DFT results

r2SCAN+U gives Ba₄Ni₃V(P₂O₇)₄ [P1, No. 1] an E_f of -2.7 eV atom⁻¹.

DFT (r2SCAN) predicts that ScMoRh₆ [P4/mmm, No. 123] has an E_f of -0.5 eV atom⁻¹.

r2SCAN+rVV10 predicts that ordered SbBr₂.₅Cl₀.₅ [P1, No. 1] has an E_f of -0.7 eV atom⁻¹.

DFT (r2SCAN) gives Y₂RhIn₃ [Pmm2, No. 25] an E_f of -0.6 eV atom⁻¹.

DFT (r2SCAN) predicts that MgHf₂C [P6₃/mmc, No. 194] has an E_f of -0.5 eV atom⁻¹.

r2SCAN+rVV10 predicts that PrAcS₃ [Pnma, No. 62] has an E_f of -2.5 eV atom⁻¹.

DFT (PBEsol) predicts that CsSmS2 [P63/mmc] has an E_f of -1.7 eV atom⁻¹.

hybrid DFT (HSE06) gives CuSnPTe [R3m, No. 160] an E_f of -0.1 eV atom⁻¹.

r2SCAN+rVV10 predicts that Ga2S3 [Cm] has an E_f of -0.8 eV atom⁻¹. Experiment gives Ga2S3 (Cc) a formation enthalpy of -122.8 kcal/mol (298 K).

DFT (LDA) predicts that LaMnSiN [P4/nmm] has an E_f of -1.1 eV atom⁻¹.

DFT (r2SCAN) predicts that ZnBeGe2N4 [Pmn21] has an E_f of -0.5 eV atom⁻¹.

DFT (r2SCAN) gives RhPdZnSn [F4̄3m, No. 216] an E_f of -0.5 eV atom⁻¹.

r2SCAN+U gives Na₃NpCl₆ [R3̄, No. 148] an E_f of -2.2 eV atom⁻¹.

DFT (r2SCAN) gives K₄Cu₃CdF₁₂ [Im3̄m, No. 229] an E_f of -2.4 eV atom⁻¹.

r2SCAN+U+rVV10 gives CsMnBr3 [R-3m] an E_f of -1.6 eV atom⁻¹.

hybrid DFT (HSE06) gives SrCaMgPAs [Cmc2₁, No. 36] an E_f of -1.2 eV atom⁻¹.